1. O2Rb2 (space group Cmce): r²SCAN unit cell volume (16 atoms) 352.5 Å³
2. ferroelectric orthorhombic HfO2: r²SCAN cell volume V (12 atoms) 133.5 Å³, volume per atom 11.13 Å³
3. HI2K3 (space group Pnma): r²SCAN+rVV10 unit cell volume (24 atoms) 874.1 Å³, volume per atom 36.42 Å³
4. C7GeSi7Sn (space group P3m1): GGA-PBEsol unit cell volume (Z = 1) 191.3 Å³, volume per atom 11.96 Å³
5. BNa3Se3 (space group C2/c): PET-OMat-S (machine-learned potential) volume of the conventional unit cell 682.5 Å³, number of atoms in the cell 28
6. Al2Te3 (space group Imm2): GGA-PBEsol unit cell volume (Z = 2) 312.9 Å³
7. GaAlAsP3 (space group P3m1): r²SCAN volume of the unit cell 125.9 Å³, number of formula units Z 1, volume per atom 20.98 Å³
8. CuPt-ordered GaInP2: GFN1-xTB (tight binding) conventional cell volume (hexagonal axes) 289.4 Å³, number of formula units Z 3
9. I3InSn (space group C2/m): HSE volume of the conventional unit cell (Z = 4) 876.2 Å³
10. AgAu2In2Sn (space group P-4m2): r²SCAN unit cell volume 138.8 Å³, number of atoms in the cell 6
11. FeO4Ta (space group F222): PET-OMat-S (machine-learned potential) cell volume V 307.2 Å³, number of formula units Z 4
12. Au2La3Si4 (space group C2/m): HSEsol unit cell volume (18 atoms) 399.0 Å³
13. Ba2MgMoO6 (space group Fm-3m): r²SCAN+U conventional cell volume 531.2 Å³, number of atoms in the cell 40
14. CGe2PbSi3Sn (space group Pm): DFT-LDA conventional cell volume 166.5 Å³, number of formula units Z 1
15. Ca2PdZn2 (space group C2/m): r²SCAN unit cell volume (Z = 2) 217.8 Å³
16. Cs2HgSe8Sn3 (space group P212121): HSEsol unit cell volume (56 atoms) 1886 Å³, volume per atom 33.68 Å³
17. CsNb16Si4Te16 (space group I4/m): r²SCAN+rVV10 conventional cell volume 2095 Å³, number of formula units Z 2
18. CuCdBS3 (space group P21): HSEsol volume of the unit cell (Z = 2) 202.1 Å³
19. InRh4Sn6 (space group I-42m): r²SCAN unit-cell volume (22 atoms) 463.2 Å³
20. GaSc (space group P4/mmm): r²SCAN cell volume (Z = 1) 37.18 Å³
21. 2H-Se2W (space group P63/mmc): PET-OMat-S+D3(BJ) (machine-learned potential) unit cell volume (Z = 2) 120.0 Å³
22. AlAs2Ga2Sb (space group P3m1): PET-OMAD-S (machine-learned potential) volume of the conventional unit cell 147.9 Å³, number of atoms in the cell 6
23. WC-type NV: GGA-PBE unit cell volume (Z = 1) 17.20 Å³, volume per atom 8.600 Å³
24. AuF6Fe (space group R-3): MACE-MPA-0 (machine-learned potential) unit cell volume (hexagonal axes, Z = 3) 367.5 Å³